Simulation summary

With r2SCAN+D3(BJ), we obtain for mercury(I) iodide (HgI) [Fm-3m] a unit cell volume of 265.3 Å³ and a number of atoms in the cell of 8.
With r2SCAN+rVV10, we obtain for As1 S1 Sb1 Te2 [R3m] a unit cell volume (hexagonal axes) of 415.3 Å³, a number of formula units Z of 3 and a volume per atom of 27.68 Å³.
Calculations on Au1 Sc1 Si1 [F-43m] with r2SCAN meta-GGA yield a unit cell volume of 233.4 Å³ and a number of atoms in the cell of 12.
With r2SCAN+rVV10, we obtain for Cr1 Ru1 Te3 [Pmn2_1] a unit cell volume (Z = 16) of 1829 Å³ and a volume per atom of 22.86 Å³.
With SevenNet-0 (machine-learned potential), we obtain for Au1 Ge4 [P3_121] (remark: doubtful: it relaxed to a cell whose proportions differ from the given one's by over 8%) a unit cell volume of 305.9 Å³ and a number of atoms in the cell of 15.
Calculations on B1 Ga1 P2 [P-4m2] with DFT (PBE) yield a unit cell volume of 127.2 Å³ and a number of formula units Z of 2.
With PET-OMat-S (machine-learned potential), we obtain for Hg2 Mg1 S3 Se2 Zn2 [C2] a unit cell volume of 987.2 Å³ and a number of formula units Z of 4.
Calculations on alpha-nickel monosulfide [P6_3/mmc] with DFT (PBE) yield a unit cell volume (4 atoms) of 53.52 Å³.
With AM05, we obtain for O1 S1 Sb2 Se1 [P1] (remark: doubtful: the cells may differ in a second way, such as a distortion that only some of them made, so their differences needn't come from the stated change) a unit cell volume (10 atoms) of 240.9 Å³ and a volume per atom of 24.09 Å³.
With PET-OMat-S (machine-learned potential), we obtain for Cr3 Ni1 Ta2 [R-3m] a unit cell volume (hexagonal axes, 18 atoms) of 244.0 Å³.
With r2SCAN meta-GGA, we obtain for C1 Hf1 N1 Ti1 [P3m1] a unit cell volume of 44.05 Å³ and a number of formula units Z of 1.
Calculations on C2 O5 Rh1 [Pca2_1] with r2SCAN+rVV10 yield a unit cell volume (Z = 8) of 813.4 Å³ and a volume per atom of 12.71 Å³.
With DFT (PBEsol), we obtain for L12 NiAu3 a unit cell volume of 61.57 Å³ and a number of atoms in the cell of 4.
Calculations on C1 Ni3 Zn1 [Pm-3m] with DFT (PBEsol) yield a unit cell volume of 51.58 Å³ and a number of formula units Z of 1.
With DFT (PBEsol), we obtain for Co2 Nb2 Ti1 W1 [I4mm] a unit cell volume (24 atoms) of 346.4 Å³.
Calculations on Cu4 In1 Ni2 Sn1 [Imma] with PET-OMat-S (machine-learned potential) yield a unit cell volume (32 atoms) of 442.8 Å³ and a volume per atom of 13.84 Å³.